Calculated properties

orthorhombic TaMoIr₂ (No. 65) / RPA@r2SCAN (remark: doubtful: it includes the strain energy of another functional's geometry) / energy of formation -0.50 eV/atom
monoclinic Zr₃NiSi₃ (No. 12) / DFT-r2SCAN / interband ε2 (0.5 eV) 63 / interband ε2 (0.75 eV) 42 / interband ε2 (1 eV) 30 / interband ε2 (1.25 eV) 27 / interband ε2 (1.5 eV) 24 / interband ε2 (2 eV) 20